When BiAl2Se4 in P4/nnc is calculated with r2SCAN+rVV10, harmonic, the maximum phonon frequency (dispersion-corrected r2SCAN) is 449 cm-1, the r2SCAN vibrational entropy at 298 K is 247.1 J/(mol K) and the frequency of the leading phonon instability in r²SCAN (negative, 0 if no mode is unstable) is 0 cm-1. We ran r2SCAN+rVV10, harmonic on Sr2Pt2Cd in Immm and found that its maximum phonon frequency (dispersion-corrected r2SCAN) is 171 cm-1, its lattice vibrational entropy at T = 298 K calculated with vdW-corrected r2SCAN is 227.0 J/(mol K), its largest imaginary phonon frequency from dispersion-corrected r2SCAN (given as negative, 0 if none) is 0 cm-1, its RMS displacement of Pt along one axis at 0 K (r2SCAN+rVV10) is 0.03593 Å, its Pt-sublattice mean force constant at the r2SCAN level is 83 N/m and its 1D u_rms(Pt) at 298 K (r2SCAN) is 0.102 Å.